At the r²SCAN+rVV10 level, Li2IrCl6 (R-3, No. 148) shows a cell volume V (hexagonal axes, 27 atoms) of 553.0 Å³. According to HSEsol, Ni4Au3In2 (C2/m, No. 12) has a cell volume V of 258.2 Å³ and a number of atoms in the cell of 18. At the DFT-r2SCAN level, KScH2O (P4/mmm, No. 123) shows a cell volume V (5 atoms) of 68.25 Å³. According to DFT-PBEsol, Hf3BeB5 (P-62m, No. 189) has a cell volume V (9 atoms) of 91.08 Å³. According to PET-OMAD-S+D3(BJ) (machine-learned potential), Ba2PdTe (Imma, No. 74) has a cell volume V (32 atoms) of 1146 Å³. According to DFT-PBEsol, Ta2VC2Si (I4mm, No. 107) has a cell volume V (Z = 2) of 153.2 Å³. At the DFT-r2SCAN level, B2 CoAl shows a cell volume V of 22.50 Å³, a number of atoms in the cell of 2 and a volume per atom of 11.25 Å³. At the DFT-r2SCAN level, BaIrF6 (R-3m, No. 166) shows a cell volume V (hexagonal axes) of 352.3 Å³ and a number of atoms in the cell of 24. According to DFT-r2SCAN, Cu2ZrSn2S5 (C2/m) has a cell volume V (Z = 2) of 411.8 Å³ and a volume per atom of 20.59 Å³. At the DFT-r2SCAN level, NbAuAl (I4mm) shows a cell volume V of 99.34 Å³ and a number of formula units Z of 2. At the PET-MAD-S 1.6 (machine-learned potential) level, Si3Ge5 (P-43m, No. 215) shows a cell volume V of 174.1 Å³, a number of formula units Z of 1 and a volume per atom of 21.76 Å³. At the r²SCAN+rVV10 level, 1T-SnSe2 (P-3m1, No. 164) shows a cell volume V of 78.99 Å³, a number of formula units Z of 1 and a volume per atom of 26.33 Å³. According to DFT-HSE06, Na3LiH4Se4 (P2, No. 3) has a cell volume V (12 atoms) of 284.0 Å³. At the PET-OMat-S+D3(BJ) (machine-learned potential) level, C5H8F4N2O (C2/c, No. 15) shows a cell volume V of 732.4 Å³ and a number of formula units Z of 4. According to TPSS, Mg3BN3 (P4/mmm, No. 123) has a cell volume V of 75.77 Å³ and a number of atoms in the cell of 7. At the DFT-r2SCAN level, CeOCl (P4/nmm, No. 129) shows a cell volume V of 114.3 Å³ and a number of atoms in the cell of 6. According to DFT-r2SCAN, NbWSi4N8 (Pmma, No. 51) has a cell volume V of 297.6 Å³ and a number of atoms in the cell of 28. At the DFT-r2SCAN level, FePt3 (P-6m2, No. 187) shows a cell volume V of 58.80 Å³ and a number of atoms in the cell of 4. At the DFT-r2SCAN level, Al4P3N (P-43m) shows a cell volume V (Z = 1) of 139.0 Å³. At the DFT-PBEsol level, Co2In3 (P-3m1, No. 164) shows a cell volume V (Z = 1) of 85.53 Å³. At the DFT-r2SCAN level, Y3RuIn3Ge2 (P-62m) shows a cell volume V of 199.0 Å³ and a number of formula units Z of 1. At the DFT-r2SCAN level, Zr6Ge2Si (P-62m, No. 189) shows a cell volume V of 181.4 Å³ and a number of atoms in the cell of 9. According to DFT-PBE, La2FeAlO6 (C2/m, No. 12) has a cell volume V (20 atoms) of 237.4 Å³. According to DFT-r2SCAN, La2Zn4Al3Ge (P-4m2, No. 115) has a cell volume V of 198.9 Å³ and a number of atoms in the cell of 10. According to DFT-HSE06, Sr2AgCuS2F2 (P-4m2) has a cell volume V of 144.9 Å³, a number of atoms in the cell of 8 and a volume per atom of 18.12 Å³. At the DFT-HSE06 level, SrGeF6 (R-3, No. 148) shows a cell volume V (hexagonal axes) of 433.0 Å³, a number of atoms in the cell of 24 and a volume per atom of 18.04 Å³. At the r²SCAN+rVV10 level, CrTe3O12 (P21) shows a cell volume V (Z = 2) of 388.2 Å³. According to r²SCAN+rVV10, Fe2AlSb (P-6m2, No. 187) has a cell volume V (Z = 3) of 197.9 Å³ and a volume per atom of 16.49 Å³. At the DFT-r2SCAN level, K2(NO2)(NO3) (P-1, No. 2) shows a cell volume V (18 atoms) of 307.6 Å³ and a volume per atom of 17.09 Å³. According to DFT-PBE, Mo3Cr2B (P4_132, No. 213) has a cell volume V (24 atoms) of 316.6 Å³. At the DFT-r2SCAN level, Ba2PdCu (R3m, No. 160) shows a cell volume V (hexagonal axes, Z = 3) of 445.1 Å³. At the PET-OMat-S (machine-learned potential) level, MnPd5As (P4/mmm, No. 123) (remark: not the ground state) shows a cell volume V (Z = 1) of 111.4 Å³.